Simulation summary

PET-OMat-S (machine-learned potential) predicts that FeCu2Zn4 (space group I4/mmm) has a Hill-averaged shear modulus G_H of 17.08 GPa, a VRH Young's modulus of 48.13 GPa, an elastic tensor component C11 of 154.8 GPa, an elastic tensor component C12 of 22.48 GPa, an elastic tensor component C13 of 84.01 GPa and an elastic tensor component C33 of 111.1 GPa.